First-principles data

r2SCAN+rVV10 predicts that HfTe4Cl6 (P-1, No. 2) has a distance to the convex hull of 6 meV per atom, a cohesion energy of 3.42 eV atom⁻¹, a ρ_calc of 4.46 g/cm³ and a DFT+SOC formation energy of -1.184 eV atom⁻¹.

r2SCAN+rVV10 predicts that C14H14CuIN2O2 (Pc, No. 7) has a distance to the convex hull of 211 meV per atom, a cohesion energy of 4.89 eV atom⁻¹, a ρ_calc of 2.01 g/cm³ and a DFT+SOC formation energy of -0.138 eV atom⁻¹.

r2SCAN+U gives LiBaVF6 (C2, No. 5) a distance to the convex hull of 23 meV per atom and a ρ_calc of 3.85 g/cm³.

r2SCAN+rVV10 gives NiGa2S4 (nickel thiogallate) (P-3m1, No. 164) a distance to the convex hull of 0.0 meV per atom and a ρ_calc of 3.99 g/cm³.

r2SCAN gives Tl2PbMgO6 (R3) a distance to the convex hull of 22 meV per atom, a cohesion energy of 3.84 eV atom⁻¹, a ρ_calc of 9.30 g/cm³ and a DFT+SOC formation energy of -1.223 eV atom⁻¹.

r2SCAN+U gives LiAgMnCl6 (P-31c, No. 163) a distance to the convex hull of 33 meV per atom and a ρ_calc of 3.30 g/cm³.

r2SCAN+rVV10 predicts that C22H26CdCl2N6O12 (P-1) has a distance to the convex hull of 456 meV per atom, a cohesion energy of 4.53 eV atom⁻¹ and a ρ_calc of 1.91 g/cm³.

r2SCAN+rVV10 predicts that Ba5Al2S8 (Cmce, No. 64) has a distance to the convex hull of 0.0 meV per atom, a cohesion energy of 5.04 eV atom⁻¹ and a ρ_calc of 4.13 g/cm³.

r2SCAN+rVV10 gives RbCoTiTe3 (P21/m) a distance to the convex hull of 34 meV per atom, a cohesion energy of 3.79 eV atom⁻¹, a ρ_calc of 5.44 g/cm³ and a DFT+SOC formation energy of -0.740 eV atom⁻¹.

r2SCAN+rVV10 predicts that Ge8Te7Se (R3m) has a distance to the convex hull of 37 meV per atom, a cohesion energy of 3.35 eV atom⁻¹, a ρ_calc of 6.02 g/cm³ and a DFT+SOC formation energy of -0.047 eV atom⁻¹.

r2SCAN gives Sr2Ca(PO4)2 (R-3m, No. 166) a distance to the convex hull of 14 meV per atom, a cohesion energy of 5.85 eV atom⁻¹ and a ρ_calc of 4.18 g/cm³.

r2SCAN+rVV10 gives TlCdBr2F (P21/m) a distance to the convex hull of 50 meV per atom, a cohesion energy of 2.92 eV atom⁻¹, a ρ_calc of 6.15 g/cm³ and a DFT+SOC formation energy of -1.377 eV atom⁻¹.

r2SCAN+rVV10 gives Na2MnGeSe4 (I-4, No. 82) a distance to the convex hull of 28 meV per atom, a cohesion energy of 3.45 eV atom⁻¹ and a ρ_calc of 3.87 g/cm³.

r2SCAN predicts that K4BaSi3O9 (Ama2, No. 40) has a distance to the convex hull of 0.0 meV per atom, a cohesion energy of 5.40 eV atom⁻¹ and a ρ_calc of 3.20 g/cm³.

r2SCAN+rVV10 predicts that CsPbBr2Cl (Cmcm, No. 63) has a distance to the convex hull of 12 meV per atom, a cohesion energy of 3.23 eV atom⁻¹, a ρ_calc of 4.91 g/cm³ and a DFT+SOC formation energy of -1.536 eV atom⁻¹.

r2SCAN+U predicts that Ni3(PO4)2 (nickel orthophosphate) (P2_1/c, No. 14) has a distance to the convex hull of 42 meV per atom and a ρ_calc of 4.29 g/cm³.